DFT results

According to HSEsol+SOC, Ni2Pd2Au3In2 intermetallic (No. 2) (P-1 order with 57% unlike pairs) has a calculated energy gap of 0.00 eV.